{"compound": "CaBaSi", "space_group": "Pnma, #62", "system": "F_i", "method": "the study of a defect (r2SCAN, against HSE06's band edges)", "defect's formation energy in mid-gap, under the growth that favours it [eV]": 1.09, "interstitial's formation energy in mid-gap, from its element [eV]": -5.01}
{"compound": "SiSeS", "space_group": "P21/c", "system": "Bi on Se's site", "method": "the study of a defect (r2SCAN+rVV10, against HSE06's band edges)", "defect's formation energy in mid-gap, under the growth that favours it [eV]": 1.52}